{"compound": "CuGaBrCl₃", "space_group": "P1", "system": "300 K", "method": "r2SCAN+rVV10", "median free path (heat carriers) [nm]": 15, "median speed (heat carriers) [km/s]": 1.7, "median lifetime (heat carriers) [ps]": 8.3}
{"compound": "orthorhombic GdMn₂O₅", "system": "300 K", "method": "r2SCAN+U", "median free path (heat carriers) [nm]": 110, "median speed (heat carriers) [km/s]": 3.3, "median lifetime (heat carriers) [ps]": 24}
{"compound": "LaZnAsSe", "space_group": "R-3m", "system": "at 300 K", "method": "r2SCAN+rVV10", "median free path (heat carriers) [nm]": 30, "median speed (heat carriers) [km/s]": 1.7, "median lifetime (heat carriers) [ps]": 14}
{"compound": "CuMg₂(AsO₄)₂", "space_group": "P1̄", "system": "300 K", "method": "DFT (r2SCAN)", "median free path (heat carriers) [nm]": 47, "median speed (heat carriers) [km/s]": 3.0, "median lifetime (heat carriers) [ps]": 14}
{"compound": "Ca₆S₅", "space_group": "C2/m", "system": "300 K", "method": "r2SCAN+rVV10", "median free path (heat carriers) [nm]": 45, "median speed (heat carriers) [km/s]": 3.1, "median lifetime (heat carriers) [ps]": 14}
{"compound": "scheelite-type YAsO4", "space_group": "I41/a", "system": "at 600 K", "method": "DFT (r2SCAN)", "median free path (heat carriers) [nm]": 13, "median speed (heat carriers) [km/s]": 3.4, "median lifetime (heat carriers) [ps]": 3.2}
{"compound": "Cu2AlCrO4", "space_group": "P-3m1", "system": "at 300 K", "method": "r2SCAN+U", "median free path (heat carriers) [nm]": 120, "median speed (heat carriers) [km/s]": 4.2, "median lifetime (heat carriers) [ps]": 23}
{"compound": "SrMg2(AsO4)2", "space_group": "P-1", "system": "at 600 K", "method": "DFT (r2SCAN)", "median free path (heat carriers) [nm]": 12, "median speed (heat carriers) [km/s]": 3.0, "median lifetime (heat carriers) [ps]": 3.3}